First-principles data

Crystal, Space group, Case, Method, Remark, Result
SrThBr₆, Pmma, thulium substitutional on thorium (Tm_Th), r2SCAN+rVV10 with HSE06 band edges, further charges may be stable, unpaired electron count excluding 4f shells at charge 0 1; unpaired electron count excluding 4f shells at charge -1 0.00
SrNb₂O₆, P2₁/c, terbium substitutional on strontium (Tb_Sr), r2SCAN with HSE06 band edges, further charges may be stable, unpaired electron count excluding 4f shells at charge +1 0.00; unpaired electron count excluding 4f shells at charge 0 1